- Ag2TlSe2 (I4/mmm): vdW-DF-cx unit cell volume 241.0 Å³, number of formula units Z 2
- ZrMoN (P4/nmm, no. 129): PBEsol volume of the conventional unit cell (6 atoms) 79.04 Å³
- In8P5Sb3 (Pm): PET-OMAD-S (machine-learned potential) unit-cell volume 456.0 Å³, number of formula units Z 1
- Li$_{12}$Ni$_9$Al$_{26}$Si (P-3m1, no. 164): BEEF-vdW volume of the conventional unit cell 644.6 Å³, number of formula units Z 1